DFT-PBE predicts that Na3ZrF8 [Cmcm, No. 63] has a unit cell volume of 776.0 Å³ and a number of atoms in the cell of 48.
DFT (LDA) gives NaAg3TiS4 [P-43m, No. 215] a unit cell volume of 199.7 Å³ and a number of atoms in the cell of 9.
PET-OMAD-S (machine-learned potential) predicts that Cd2Zn2S3Se [P3m1] has a unit cell volume (8 atoms) of 181.3 Å³.
DFT-HSE06 gives MnRhPtGa [F-43m] a unit cell volume (16 atoms) of 229.6 Å³.
DFT-HSE06 predicts that MnSn [C2/m, No. 12] has a unit cell volume of 352.2 Å³ and a number of atoms in the cell of 16.
r2SCAN+U predicts that ThVO3 [Pnma] has a unit cell volume of 253.0 Å³ and a number of atoms in the cell of 20.
SevenNet-l3i5 (machine-learned potential) predicts that Ca2Mg3Au [R-3m, No. 166] has a unit cell volume (hexagonal axes) of 457.3 Å³, a number of formula units Z of 3 and a volume per atom of 25.40 Å³.
DFT-r2SCAN gives Ra2NiPt [P-3m1, No. 164] a unit cell volume (Z = 1) of 123.9 Å³.
PBEsol+D3 predicts that Zn2SnGeAs4 [I-4, No. 82] has a unit cell volume of 369.5 Å³ and a number of atoms in the cell of 16.
r2SCAN+rVV10 gives AuI [P-3m1, No. 164] a unit cell volume of 122.0 Å³ and a number of formula units Z of 2.
BLYP gives CoNi3GeSi3 [Pm, No. 6] a unit cell volume of 106.6 Å³ and a number of formula units Z of 1.
PET-OMat-S (machine-learned potential) gives ZrC2 [P6/mmm, No. 191] a unit cell volume (3 atoms) of 29.91 Å³ and a volume per atom of 9.972 Å³.